Computed values

compound	symmetry	method	result
Au3Cu7	C2/m	EAM (force field)	unit cell volume 269.7 Å³; number of atoms in the cell 20
hexagonal RuMo	P6̄m2	PET-MAD-S 1.6 (machine-learned potential)	conventional cell volume (2 atoms) 29.23 Å³; volume per atom 14.61 Å³
rhombohedral In₂SiO	R3̄m	AM05	cell volume (hexagonal axes) 451.0 Å³; number of atoms in the cell 24
rhombohedral InFe₆Si	R3̄m	WC	cell volume (hexagonal axes) 286.7 Å³; number of formula units Z 3; volume per atom 11.94 Å³
rhombohedral HgPbTe₂	R3̄m	DFT-PBE	unit cell volume (hexagonal axes, 12 atoms) 382.7 Å³
tetragonal SiSe₂	P4₂/nmc	r2SCAN+rVV10	conventional cell volume (Z = 2) 146.9 Å³; volume per atom 24.48 Å³
hexagonal Sn₂InNi	P6̄m2	MACE-MPA-0 (machine-learned potential)	unit cell volume 184.0 Å³; number of atoms in the cell 8; volume per atom 23.00 Å³
Ga2In3P3As2	Imm2	GFN1-xTB (tight binding)	unit-cell volume (20 atoms) 495.2 Å³
tetragonal U₂CaCs₂O₇	I4/mmm	r2SCAN+U	unit cell volume 446.6 Å³; number of atoms in the cell 24
rhombohedral AgYSe₂	R3̄m	r2SCAN+rVV10	unit cell volume (hexagonal axes, 12 atoms) 284.9 Å³; volume per atom 23.74 Å³
Rb3Fe2Br2Cl7	C2/m	r2SCAN+U+rVV10	cell volume V (28 atoms) 738.4 Å³; volume per atom 26.37 Å³
Zr2MoWFe8	P3m1	PET-OMat-S (machine-learned potential)	volume of the conventional unit cell 158.9 Å³; number of atoms in the cell 12
orthorhombic CoRuTi₂Si₂	Pmn2₁	PET-OMat-S (machine-learned potential)	unit cell volume (Z = 2) 166.4 Å³
Au2Sc2SnS4	Cm	r2SCAN+rVV10	volume of the unit cell (144 atoms) 2988 Å³
MnNi5Ga2	Fmmm	DFT-PBEsol	cell volume V (32 atoms) 362.9 Å³; volume per atom 11.34 Å³
hexagonal NbTa₂C₃	P6̄2m	PET-OMat-S (machine-learned potential)	unit-cell volume 69.92 Å³; number of formula units Z 1
tetragonal Zn₄MgTe₅	I4̄m2	DFT-r2SCAN	unit-cell volume 591.7 Å³; number of formula units Z 2
CrB-type YGe	-	SevenNet-0 (machine-learned potential)	conventional cell volume 184.5 Å³; number of formula units Z 4
tetragonal Ga₄PBi₂Sb	I4̄2m	PBE+D3	cell volume 453.6 Å³; number of formula units Z 2
RbV3O8	P21/m	r2SCAN+rVV10	conventional cell volume 319.9 Å³; number of atoms in the cell 24
monoclinic Ni₃Co₃Fe	Cm	DFT-PBEsol	cell volume 147.2 Å³; number of atoms in the cell 14
CsLaFeTaO6	F-43m	PET-OMat-S (machine-learned potential)	conventional cell volume 541.4 Å³; number of formula units Z 4
Ge4SSeTe2	C2/m	DFT-PBE	unit cell volume (16 atoms) 386.2 Å³
orthorhombic C₂N₂	Pbca	rev-vdW-DF2	unit cell volume (16 atoms) 261.5 Å³; volume per atom 16.34 Å³
tetragonal Al₄InTi₅	P4/mmm	DFT-r2SCAN	cell volume V (10 atoms) 166.3 Å³; volume per atom 16.63 Å³
trigonal Ge₃Si₅C₅Sn₃	P3m1	rev-vdW-DF2	unit cell volume (16 atoms) 262.8 Å³
trigonal Ta₄TeSe₇	P3m1	DFT (LDA)	cell volume V 253.9 Å³; number of formula units Z 1
monoclinic Nb₄Sn₃PbO₁₂F₄	P2/c	r2SCAN+rVV10	volume of the conventional unit cell 653.8 Å³; number of atoms in the cell 48; volume per atom 13.62 Å³
rhombohedral Cu₂SiCl₆	R3	HSE06+D3(BJ)	cell volume V (hexagonal axes) 546.4 Å³; number of formula units Z 3
hexagonal Be	P6₃/mmc	MS2	volume of the unit cell (2 atoms) 15.68 Å³; volume per atom 7.840 Å³
ReO3-type HfCaF₆	-	PET-MAD-S 1.6+D3(BJ) (machine-learned potential)	unit cell volume (Z = 4) 610.7 Å³
rhombohedral Zn₂CdBeO₄	R3m	DFT-PBEsol	unit-cell volume (hexagonal axes, 24 atoms) 273.4 Å³